Y2MgFe2 (Cmmm) was studied in r2SCAN meta-GGA, where its mean local plus induced spin moment per Fe atom equals 2.01 Bohr magnetons.
Within r2SCAN meta-GGA, NdCrS₃ (Pnma, No. 62) is found to have a mean local plus induced spin moment per Cr atom of 3 Bohr magnetons.
Within r2SCAN meta-GGA, RhPt₃ (P4/mmm, No. 123) is found to have a mean local plus induced spin moment per Rh atom of 1.13 Bohr magnetons.
Within r²SCAN+U, Ba4MnRuO8 (Cmmm) is found to have a mean local plus induced spin moment per Mn atom of 4 Bohr magnetons and a mean local plus induced spin moment per Ru atom of 3 Bohr magnetons.